Calculated properties

Pd<sub>4</sub>TaW (P4/mmm, no. 123) was studied in r²SCAN, where its cell volume V (Z = 1) equals 92.20 Å³ and its volume per atom equals 15.37 Å³.